Calculated properties

## InSbSe2 (space group R-3m), (0001) surface, ending in half a plane of In over Se
r2SCAN+rVV10 results
mean in-plane tensile surface stress: 0.5 N/m

## BiAgBa (space group P63/mmc), (10-12) face, AgBi termination above 2 Ba
r2SCAN+rVV10 results
mean in-plane tensile surface stress: 0.2 N/m

## IrSrO4 (space group Pbcm), (001) face, half a layer of IrO termination above O
r2SCAN results
mean in-plane tensile surface stress: 0.4 N/m

## C4H7N8NaO3 (space group P-1), (100) face, H termination above HON
r2SCAN+rVV10 results
mean in-plane tensile surface stress: -0.1 N/m

## Cu2CdSiSe3S (space group Cm), (010) surface, ending in Cu over Se
r2SCAN results
mean in-plane tensile surface stress: 0.2 N/m

## MgCd2Se2S (space group Cmc21), (100) surface, ending in CdSe over MgS
r2SCAN+rVV10 results
mean in-plane tensile surface stress: 0.4 N/m

## Sn2AgYSe4 (space group P2/m), (10-1) face, half a layer of AgSnSe2 termination above YSnSe2
r2SCAN+rVV10 results
mean in-plane tensile surface stress: -0.3 N/m

## Rh3TmB (space group Pm-3m), (110) face, half a layer of Rh termination above TmRhB
r2SCAN results
mean in-plane tensile surface stress: 2.1 N/m

## ScGdS3 (space group Pnma), (001) face, 2 S termination above S
r2SCAN results
mean in-plane tensile surface stress: 1.0 N/m

## Ta10Ga6C (space group P-31m), (10-10) surface, ending in 2 Ga over 2 Ta
r2SCAN results
mean in-plane tensile surface stress: 5.2 N/m

## Mo3Nb2Ta (space group P4/mmm), (100) face, half a layer of Mo termination above TaNb2
r2SCAN results
mean in-plane tensile surface stress: 1.6 N/m

## Ga3Ni4Mn (space group R-3m), (01-18) face, Ga3Ni4Mn termination above Ga3Ni4Mn
r2SCAN results
mean in-plane tensile surface stress: 3.4 N/m

## NiAsSe (space group P213), (110) face, half a layer of Se termination above Ni2AsSe
r2SCAN results
mean in-plane tensile surface stress: 1.0 N/m

## beta-MoGe2, (110) face, MoGe2 termination above MoGe2
r2SCAN results
mean in-plane tensile surface stress: 1.1 N/m

## ScAuO2 (space group R-3m), (11-20) face, ScAuO2 termination above ScAuO2
r2SCAN results
mean in-plane tensile surface stress: 0.3 N/m

## InCd2AgSe4 (space group I-42m), (001) face, half a layer of Cd termination above 2 Se
r2SCAN+rVV10 results
mean in-plane tensile surface stress: 0.2 N/m